First-principles data

formula  space group  case  functional  remark  result  measured
BaCaNiGa  R3m  -  r²SCAN+rVV10  -  resistivity times mean free path along worst axis 55.4 ×10⁻¹⁶ Ω m²  -
Y2Sc3Rh2  C2/m  -  r²SCAN  -  elastic constant (C44) 37.7 GPa; elastic constant (C55) 26.1 GPa; elastic constant (C66) 35.0 GPa; elastic constant (C15) 2.4 GPa; elastic constant (C25) 2.5 GPa; elastic constant (C35) -1.5 GPa  -
Cu-Ag-Zn compound CuAg2Zn5  I4/mmm  -  r²SCAN  -  wavelength (dip in reflectance) 470 nm; reflectance (dip in reflectance) 64 %  -
Ni-Pt-Cu compound Ni4PtCu4  I4/mmm  -  r²SCAN  -  resistivity times mean free path along worst axis 14.2 ×10⁻¹⁶ Ω m²  -
sodium tin antimonide Na3SnSb3  P21/c  (010) facet  r²SCAN  -  adsorption energy of whole H2O in r2SCAN -0.85 eV  -
scandium tin selenide Sc6SnSe4  Cmcm  119Sn Mössbauer resonance  r²SCAN  -  isomer shift against CaSnO3 or SnO2 (Sn) 1.75 mm/s; quadrupole splitting (Sn) 0.33 mm/s; field gradient Vzz (Sn) -3.80 ×10²¹ V/m²; field gradient's asymmetry (Sn) 0.52  -
CdZnSe2  Pmn21  holes  r²SCAN + spin-orbit coupling  -  Seebeck coefficient at 300 K (doping 1e+18 per cm³) 447 μV/K; Seebeck coefficient at 300 K (doping 1e+19 per cm³) 257 μV/K; Seebeck coefficient at 300 K (doping 1e+20 per cm³) 114 μV/K; Seebeck coefficient at 300 K (doping 1e+21 per cm³) 43 μV/K  -
La-Mg-Ir compound La3Mg7Ir4  C2/m  -  r²SCAN  -  resistivity times mean free path along worst axis 35.6 ×10⁻¹⁶ Ω m²  -
HgZn3STe3  P3m1  (10-10)-plane biaxial strain: +2.4%, cell clamped out of plane  Stillinger-Weber (force field)  -  lowest optical phonon at the zone centre (negative if imaginary) 36.75 cm⁻¹  -
Ru-Sn compound RuSn  Pm-3m  -  GGA-PBEsol  -  longitudinal speed of sound in a polycrystal 5.041 km/s; transverse speed of sound in a polycrystal 2.469 km/s; elastic Debye temperature 325.4 K  -
copper nickel oxide CuNiO2  Pmmm  3/3 superlattice  MACE-MPA-0 (machine-learned potential)  -  volume 11.1 Å³/atom  -
potassium lithium bismuth fluoride KLiBiF6  P-31c  -  r²SCAN shifted to the HSE06 gap  -  direct absorption at 589 nm 0.00 per μm  -
beta-trisilicon tetranitride  -  -  GW (G0W0 from r²SCAN)  -  calculated widest gap near the Fermi level 6.106 eV; calculated gap between filled and empty levels 6.106 eV  Si3N4 (amorphous): band gap 5.0 eV (298 K)
copper rhodium fluoride Cu3RhF9  Cc  -  r²SCAN shifted to the HSE06 gap  -  onset of direct absorption at 1 per μm 3.50 eV; calculated onset above band gap 0.03 eV; onset of direct absorption at 10 per μm 3.89 eV; direct absorption at 589 nm 0.00 per μm; efficiency of an ideal solar cell 0.5 μm thick by direct absorption 0.7 %  -
Sr-Mg-Zn-Ga compound SrMg2Zn2Ga2  R-3m  -  PET-OMat-S (machine-learned potential)  -  elastic constant C44 28.30 GPa; Poisson's ratio (Hill average) 0.207; longitudinal speed of sound in a polycrystal 4.402 km/s; transverse speed of sound in a polycrystal 2.675 km/s; elastic Debye temperature 315.6 K  -
Na6Ge2S7  C2/c  CB electrons  HSE06 + spin-orbit coupling  -  highest power factor over relaxation time (300 K) 2.4 ×10¹⁰ W/(m K² s); highest power factor over relaxation time (600 K) 5.4 ×10¹⁰ W/(m K² s)  -
SbOF3  P-1  -  r²SCAN+rVV10  -  isochoric specific heat at 298 K 0.496 J/(g K)  -
aluminum chromium vanadium oxide AlCr2VO6  R3  -  r²SCAN+U  -  highest phonon frequency 738 cm-1; highest longitudinal phonon frequency at gamma 732 cm-1; mean phonon frequency 432 cm-1; Debye temperature of the mean phonon frequency 828 K; widest phonon gap 6 cm-1; zero point energy 80.3 meV/atom  -
Sr-Mg-Pd-Sn compound Sr2MgPd4Sn3  P-4m2  -  r²SCAN  metallic, and in good metals electrons carry most of the heat  longitudinal sound speed 3.70 km/s; minimum lattice thermal conductivity 0.46 W/(m K)  -
MnGe3Br8  R-3m  -  HSE06  -  calculated least direct gap 3.32 eV  -
C5H5NS  P21/c  -  r²SCAN+rVV10  -  field gradient Vzz (N) 2.80 ×10²¹ V/m²; field gradient's asymmetry (N) 0.88; quadrupole coupling size (N) 1.38 MHz; highest NQR line (N) 1.34 MHz; field gradient Vzz (S) 18.7 ×10²¹ V/m²; field gradient's asymmetry (S) 0.73  -
cesium telluride Cs2Te3  Cmc21  -  r²SCAN+rVV10  -  elastic constant (C11) 24.6 GPa; elastic constant (C12) 10.9 GPa; elastic constant (C13) 7.8 GPa; elastic constant (C22) 22.8 GPa; elastic constant (C23) 8.3 GPa; elastic constant (C33) 22.2 GPa  -
β-gallium sesquioxide  C2/m  Mo-for-Ga substitution, 4i, frac. coords. 0.09 0 0.29, growth conditions minimizing the defect's E_form  r²SCAN with HSE06 band edges  further charges may be stable  formation energy with Fermi level in mid gap 0.01 eV  -
manganese gallium vanadium selenide Mn3GaVSe8  R3m  -  r²SCAN  -  net moment 0.00 μB/atom  -